Calculated properties

Compound	Symmetry	System	Method	Computed band gap [eV]
C12H24MnN6O2S4	P21/c, no. 14	-	Hartree-Fock	11.93
Y2Co7B3	P6/mmm	-	r²SCAN	0.00
Cu2ZnSiSe2Te2	Fmm2, no. 42	under uniaxial strain of -1% in the [001] direction	LDA+U	0.18
Ga3AlPSb3	Amm2, no. 38	-	HISS	0.55
Ag3Sc3TiTe8	R-3m, no. 166	-	HSE	0.37
BaTeF	P4/nmm, no. 129	-	r²SCAN	0.00
CsRb3H4Se4	P1	-	DD-RSH-CAM	5.24
CuIn2BiSe2	I-4m2, no. 119	-	HSE	0.00
PbSn2ZnTe4	Pmm2, no. 25	under 1 GPa pressure	HSE	0.00
SnTi2S6	C2/m	-	HSE	1.16
Fe4Al2C	I41/amd, no. 141	-	HSE	0.00
KCuF6	C2/m, no. 12	-	HSE	2.46